First-principles data

1. tetragonal AgAlTe₂ in No. 115: PET-OMat-S (machine-learned potential) ΔHf -0.3 eV per atom
2. orthorhombic V₃GaC in No. 63: r²SCAN ΔHf -0.5 eV per atom
3. cubic FePd₇ in No. 225: HSE06 ΔHf -0.2 eV per atom
4. orthorhombic La₂RhIrGe₂ in No. 26: r²SCAN ΔHf -0.9 eV per atom
5. tetragonal Ca₂Ag₅Ga₂ in No. 123: r²SCAN ΔHf -0.2 eV per atom
6. NZP (NaZr₂(PO₄)₃): r²SCAN ΔHf -2.9 eV per atom
7. orthorhombic Y₃CrC₃ in No. 63: r²SCAN ΔHf -0.4 eV per atom
8. Ba2Pt3AgGa4 in P-4m2: r²SCAN ΔHf -0.7 eV per atom
9. tetragonal Pu₂TcIn in No. 123: r²SCAN ΔHf -0.2 eV per atom
10. hexagonal HfS in No. 194: r²SCAN ΔHf -1.5 eV per atom
11. BaPdGaSi2 in I4mm: PET-OMAD-S (machine-learned potential) ΔHf -0.6 eV per atom
12. monoclinic Cu₂CdSnTeSe₃ in No. 8: HSE06+D3 ΔHf -0.4 eV per atom
13. tetragonal ZrPd₆Au in No. 123: r²SCAN ΔHf -0.5 eV per atom
14. orthorhombic Cu₂CdGeS₂Te₂ in No. 40: GGA-PBEsol ΔHf -0.2 eV per atom
15. tetragonal DyCu₂Si₂ in No. 139: r²SCAN ΔHf -0.6 eV per atom
16. tetragonal Cs₂CaMgSb₂ in No. 115: r2SCAN+rVV10 ΔHf -0.9 eV per atom
17. trigonal TiW₂ in No. 164: r²SCAN ΔHf -0.1 eV per atom
18. triclinic Tl₃MnSb₂S₆ in No. 2: r²SCAN ΔHf -0.5 eV per atom
19. monoclinic Cs₄HBrCl₂ in No. 10: r2SCAN+rVV10 ΔHf -1.7 eV per atom
20. Co4STe3 in P4mm: vdW-DF-cx (remark: doubtful: it includes the strain energy of another functional's geometry) ΔHf -0.1 eV per atom
21. Hf9Ga2C6 in P-31m: r²SCAN ΔHf -0.9 eV per atom
22. tetragonal YRh₂IrC in No. 123: r²SCAN ΔHf -0.5 eV per atom
23. tetragonal Ba₃BeN₂O in No. 123: LAK ΔHf -1.4 eV per atom
24. monoclinic Zr₂TiPdSi₄ in No. 6: r²SCAN ΔHf -0.7 eV per atom